Crystal	Symmetry	Case	Theory	Remark	Enthalpy of solution at saturation [eV]	Volume difference relative to the pure host [Å³ per solute atom]
LaNiBN	P4/nmm	dilute Si solute	r2SCAN meta-GGA	it replaces B	0.66	10.0
Nb4AlC3 MAX phase	-	single copper impurity atom	r2SCAN meta-GGA	it replaces Al	0.80	-1.8